DFT results

Cr1 Fe2 O4 in P4_1; r2SCAN+U shifted to the HSE06 gap; ordinary refractive index at 589 nm 2.45; refractive index for 589 nm light polarised parallel to the c-axis 2.44
Cr1 Mg1 O3 in P-1; r2SCAN+U shifted to the HSE06 gap; refractive index at 589 nm for light polarized at 70° to b 2.12; refractive index at 589 nm for light polarized at 33° to b 2.49; real part of the refractive index at 589 nm with the electric field 26° off the a axis 2.60
Li2 N4 Si1 W1 in I-4; r2SCAN shifted to the HSE06 gap; ordinary refractive index at 589 nm 2.31; refractive index for 589 nm light polarised parallel to the c-axis 2.38
Ba3 In2 P4 in Pnnm; r2SCAN+rVV10 shifted to the HSE06 gap; refractive index along the a axis at 589 nm 3.14; real part of the refractive index for E ∥ b at 589 nm 3.39; refractive index for 589 nm light polarised parallel to the c-axis 3.65